Computed values

Formula & Theory & Average frequency weighted by the Mn partial VDOS [1/cm] & Average frequency weighted by the Ge partial VDOS [1/cm] \\
\hline
D019 Mn3Ge & DFT (r2SCAN) & 178 & 165 \\